r2SCAN predicts that Sc2ZnGa3 (space group P3m1) has a wavelength of the reflectance dip of 420 nm and a dip reflectance of 49 %. r2SCAN+rVV10 predicts that Ag3K4Br10 (space group I4/mmm) has a wavelength of the reflectance dip of 430 nm and a dip reflectance of 1 %.